Computed values

Within DFT (PBEsol), hexagonal Ru4RhAl [P-6m2] is found to have a lowest optical phonon at the zone centre (negative if imaginary) of 72.76 cm⁻¹, a resistivity from phonons at 300 K (in the basal plane) of 17.28 μΩ cm, a resistivity from phonons at 300 K (along c) of 74.12 μΩ cm, an electron-phonon coupling constant λ of 0.858 and an electrons' mean free path at 300 K of 3.639 nm. half-Heusler ZrIrAs was studied in r2SCAN meta-GGA, where its nearest neighbours (Ir–As) equals 2.65 Å and its nearest neighbours (Zr–Ir) equals 2.65 Å. PbInNpCl6 [P-31c] was studied in r2SCAN+U, where its net magnetic moment equals 0.44 μB per atom. A Hf–Ge defect pair (Hf_Y–Ge_Y) in cubic yttrium oxide [Ia-3] was studied in PBE0 (remark: some electrons of Ge_Y(-2) may be the host's own), where its binding energy (positive if they attract) (Ge_Y(-2) + Hf_Y(+1) → Ge_Y–Hf_Y(-1)) equals 0.94 eV and its binding energy (positive if they attract) (Ge_Y(-2) + Hf_Y(0) → Ge_Y–Hf_Y(-2)) equals 1.04 eV. tetragonal La2AuGa [P4/mmm] was studied in r2SCAN meta-GGA, where its states at the Fermi level per eV per atom of its element (La 5d) equals 0.97, its states at the Fermi level per eV per atom of its element (La 4f) equals 0.11, its states at the Fermi level per eV per atom of its element (Au 5d) equals 0.11, its states at the Fermi level per eV per atom of its element (Ga 4s) equals 0.039 and its states at the Fermi level per eV per atom of its element (Ga 4p) equals 0.53. Within HSE06 with spin–orbit coupling, negative charge carriers (e⁻) in monoclinic CaH2P2O7 (calcium acid pyrophosphate) [C2/c] is found to have a Seebeck coefficient at 600 K (doping 1e+18 per cm³) of -500 μV/K, a Seebeck coefficient at 600 K (doping 1e+19 per cm³) of -304 μV/K and a Seebeck coefficient at 600 K (doping 1e+20 per cm³) of -129 μV/K. A C substitutional on Sb in tetragonal ordered Ga0.5Al0.5Sb [I-42d] was studied in r2SCAN+rVV10 with HSE06 band edges, where its transition level above valence band (0/-1) equals 0.02 eV and its transition level below conduction band (0/-1) equals 1.39 eV. monoclinic Zr5N6 [C2/m] was studied in DFT (PBEsol), where its formation energy equals -1.76 eV per atom.